Computed values

LuAlO<sub>3</sub> in P6<sub>3</sub>/mmc, no. 194 by r²SCAN → absolute value of eQV_zz/h at the aluminum nucleus 13.8 MHz, highest NQR transition frequency for Al 4.15 MHz
LiNbO3-type ZnSnO<sub>3</sub> by r²SCAN → Fröhlich effective mass for holes 3.4 m_e, Frohlich mass (electron) 0.23 m_e
Ti2VSi2 in P4/mbm, -0.5% uniaxial strain along [110] by HSE06 (remark: without LO-TO splitting) → highest Γ-point phonon frequency 508 cm⁻¹
kesterite Ag<sub>2</sub>ZnSnS<sub>4</sub>, at 8 GPa by PET-OMAD-S (machine-learned potential) → wavenumber of the lowest-lying optical phonon at the Brillouin zone centre (negative if imaginary) -30.12 cm⁻¹